First-principles data

At the r2SCAN+rVV10 with HSE06 band edges level, orthorhombic TiGe<sub>2</sub> (001)/zinc-blende ZnTe (110) (remark: this method failed a lab check: a barrier's change between two metals on one substrate) shows an E<sub>c</sub> − E<sub>F</sub> at the interface of 0.97 eV and an E<sub>F</sub> − E<sub>v</sub> at the interface of 1.06 eV.
At the r2SCAN+rVV10 with HSE06 band edges level, orthorhombic Ni<sub>2</sub>Ge (101)/tetragonal SnO<sub>2</sub> (110) (remark: this method failed a lab check: a barrier's change between two metals on one substrate) shows an E<sub>c</sub> − E<sub>F</sub> at the interface of -0.0417 eV and an E<sub>F</sub> − E<sub>v</sub> at the interface of 2.89 eV.
According to r2SCAN+rVV10 with HSE06 band edges, NaF (001) covered by W (110) has an E<sub>c</sub> − E<sub>F</sub> at the interface of 3.39 eV.
According to r2SCAN+rVV10 with HSE06 band edges, oP<sub>10</sub>-CrB<sub>4</sub> (101)/perovskite PrScO<sub>3</sub> (101) (remark: this method failed a lab check: a barrier's change between two metals on one substrate; 4f levels left out) has an E<sub>c</sub> − E<sub>F</sub> at the interface of 2.58 eV and an E<sub>F</sub> − E<sub>v</sub> at the interface of 3.48 eV.
According to r2SCAN with HSE06 band edges, RhSi on ZnO(10-10) (remark: this method failed its lab check) has an E<sub>c</sub> − E<sub>F</sub> at the interface of -0.11 eV and an E<sub>F</sub> − E<sub>v</sub> at the interface of 2.61 eV.
According to r2SCAN+rVV10 with HSE06 band edges, cubic SrPd<sub>2</sub> (100)/cubic NaBr (100) (remark: this method failed a lab check: a barrier's change between two metals on one substrate) has an E<sub>c</sub> − E<sub>F</sub> at the interface of 1.26 eV and an E<sub>F</sub> − E<sub>v</sub> at the interface of 4.08 eV.
At the r2SCAN+rVV10 with HSE06 band edges level, Fm-3m NdTe(100) on Fm-3m MgO(100) (remark: this method failed a lab check: a barrier's change between two metals on one substrate; 4f levels left out) shows an E<sub>c</sub> − E<sub>F</sub> at the interface of 3.15 eV and an E<sub>F</sub> − E<sub>v</sub> at the interface of 3.54 eV.
At the r2SCAN with HSE06 band edges level, Nb3Pt on Ga2AsSb(001) (remark: this method failed its lab check) shows an E<sub>c</sub> − E<sub>F</sub> at the interface of 0.07 eV and an E<sub>F</sub> − E<sub>v</sub> at the interface of 0.34 eV.
At the r2SCAN+rVV10 with HSE06 band edges level, C2/m TaAs2(20-1) on Pn-3m SiC2N4(100) (remark: this method failed a lab check: a barrier's change between two metals on one substrate) shows an E<sub>c</sub> − E<sub>F</sub> at the interface of 3.55 eV and an E<sub>F</sub> − E<sub>v</sub> at the interface of 2.01 eV.
At the r2SCAN+rVV10 with HSE06 band edges level, LaInO<sub>3</sub> (100) covered by Re (0001) shows an E<sub>c</sub> − E<sub>F</sub> at the interface of 1.15 eV.
According to r2SCAN with HSE06 band edges, the interface between Ni<sub>2</sub>Si and Ga<sub>2</sub>AsP (001) (remark: this method failed a lab check: a barrier's change between two contacts on one III–V crystal; this method failed a lab check: a barrier's change between two nitrides or other such compounds on Si or Ge) has an E<sub>c</sub> − E<sub>F</sub> at the interface of 1.15 eV and an E<sub>F</sub> − E<sub>v</sub> at the interface of 0.65 eV.
According to r2SCAN+rVV10 with HSE06 band edges, Fddd TiSi2(010) on P63mc InN(11-20) (remark: this method failed a lab check: a barrier's change between two metals on one substrate) has an E<sub>c</sub> − E<sub>F</sub> at the interface of -0.92 eV and an E<sub>F</sub> − E<sub>v</sub> at the interface of 1.61 eV.
According to r2SCAN+rVV10 with HSE06 band edges, Fm-3m LaS(100) on P4/nmm LaSF(001) (remark: this method failed a lab check: a barrier's change between two metals on one substrate) has an E<sub>c</sub> − E<sub>F</sub> at the interface of -0.18 eV and an E<sub>F</sub> − E<sub>v</sub> at the interface of 2.53 eV.
At the r2SCAN+rVV10 with HSE06 band edges level, fcc Cu (110)/monoclinic ZrS<sub>3</sub> (001) (remark: this method failed a lab check: a barrier's change between two metals on one substrate) shows an E<sub>c</sub> − E<sub>F</sub> at the interface of 0.529 eV and an E<sub>F</sub> − E<sub>v</sub> at the interface of 1.44 eV.
At the r2SCAN+rVV10 with HSE06 band edges level, Ta<sub>2</sub>O<sub>5</sub> (111) covered by Cu (111) shows an E<sub>c</sub> − E<sub>F</sub> at the interface of 0.973 eV.
At the r2SCAN with HSE06 band edges level, the interface between NbO and AlN (10-10) (remark: this method failed its lab check) shows an E<sub>c</sub> − E<sub>F</sub> at the interface of 2.48 eV and an E<sub>F</sub> − E<sub>v</sub> at the interface of 3.13 eV.
According to r2SCAN, Pt occupying the Ti site at the junction of C49 TiSi<sub>2</sub>(131) with Si(111) (1.3×10¹⁴ cm⁻²) (remark: another sort of site lies lower; an idealized interface; this method failed its lab check) has an electron barrier height of 0.53 eV and a φ<sub>B</sub>,p of 0.25 eV.
At the r2SCAN with HSE06 band edges level, LaSn3 on c-BN(001) (remark: this method failed its lab check) shows an E<sub>c</sub> − E<sub>F</sub> at the interface of 4.38 eV and an E<sub>F</sub> − E<sub>v</sub> at the interface of 1.41 eV.
At the r2SCAN+rVV10 with HSE06 band edges level, a Pt (110) contact to ZrSe<sub>2</sub> monolayer (remark: the sheet didn't stay whole; this method failed a lab check: a barrier's change between two contacts, against spectra) shows an E<sub>c</sub> − E<sub>F</sub> at the interface of 0.583 eV and an E<sub>F</sub> − E<sub>v</sub> at the interface of 0.459 eV.
At the r2SCAN with HSE06 band edges level, the interface between ScPt and Ga<sub>2</sub>AsP (001) (remark: this method failed its lab check) shows an E<sub>c</sub> − E<sub>F</sub> at the interface of 0.79 eV and an E<sub>F</sub> − E<sub>v</sub> at the interface of 1.02 eV.
According to r2SCAN+rVV10 with HSE06 band edges, monolayer SnS on Re(0001) (remark: the sheet didn't stay whole; this method failed a lab check: a barrier's change between two contacts, against spectra) has an E<sub>c</sub> − E<sub>F</sub> at the interface of 1.079 eV and an E<sub>F</sub> − E<sub>v</sub> at the interface of 1.059 eV.
At the r2SCAN+rVV10 with HSE06 band edges level, P63/mmc Ti3Al(10-10) on F-43m CdSe(110) (remark: this method failed a lab check: a barrier's change between two metals on one substrate) shows an E<sub>c</sub> − E<sub>F</sub> at the interface of -0.230 eV and an E<sub>F</sub> − E<sub>v</sub> at the interface of 1.62 eV.
According to r2SCAN+rVV10 with HSE06 band edges, Pm-3m LaPb3(100) on Fd-3m Si(100) (remark: this method failed a lab check: a barrier's change between two metals on one substrate) has an E<sub>c</sub> − E<sub>F</sub> at the interface of 0.549 eV and an E<sub>F</sub> − E<sub>v</sub> at the interface of 0.566 eV.
According to r2SCAN+rVV10 with HSE06 band edges, a NiAl (110) contact to TiS<sub>3</sub> monolayer (remark: this method failed a lab check: a barrier's change between two contacts, against spectra) has an E<sub>c</sub> − E<sub>F</sub> at the interface of 0.131 eV and an E<sub>F</sub> − E<sub>v</sub> at the interface of 0.985 eV.